First-principles data

Within r2SCAN+U, CrFeRbF₆ (C2) is found to have an energy distance to the opposite-spin VBM of 1.44 eV.